Simulation summary

With r2SCAN+rVV10, we obtain for TlBrF2 [C2/m, #12] an electron mass within layers of 0.38 m_e, an electron density of states mass of 0.41 m_e, an effective density of conduction states at 300 K of 6.6e+18 per cm³, a distance to the next conduction band of 1.63 eV, a hole mass of 1.9 m_e and a hole mass within layers of 2.2 m_e. With r2SCAN+rVV10, we obtain for SrPb5Br12 [C2/m] an electron mass within layers of 0.38 m_e, an electron density of states mass of 1.1 m_e, an effective density of conduction states at 300 K of 2.7e+19 per cm³, a distance to the next conduction band of 0.62 eV, a hole mass of 2.4 m_e and a hole mass within layers of 1.8 m_e. With r2SCAN+rVV10, we obtain for Sm2Se5O13 [P21/c, #14] an electron mass within layers of 5.8 m_e, an electron density of states mass of 5.9 m_e, an effective density of conduction states at 300 K of 3.6e+20 per cm³, a distance to the next conduction band of 0.00 eV, a hole mass of 6.5 m_e and a hole mass within layers of 7.0 m_e. With r2SCAN+U+rVV10, we obtain for CoSb2O3I2 [P-1] an electron mass within layers of 0.89 m_e, an electron density of states mass of 2.2 m_e, an effective density of conduction states at 300 K of 8.2e+19 per cm³, a distance to the next conduction band of its spin of 0.22 eV, a hole mass of 1.5 m_e and a hole mass within layers of 1.1 m_e. Calculations on Sb3AsS6 [Cmc21] with r2SCAN+rVV10 yield an electron mass within layers of 0.69 m_e, an electron density of states mass of 1.5 m_e, an effective density of conduction states at 300 K of 4.5e+19 per cm³, a distance to the next conduction band of 0.09 eV, a hole mass of 1.6 m_e and a hole mass within layers of 2.2 m_e. With r2SCAN+rVV10, we obtain for AlLiP2S6 [C2/c, #15] an electron mass within layers of 0.71 m_e, an electron density of states mass of 3.0 m_e, an effective density of conduction states at 300 K of 1.3e+20 per cm³, a distance to the next conduction band of 0.00 eV, a hole mass of 2.3 m_e and a hole mass within layers of 2.2 m_e.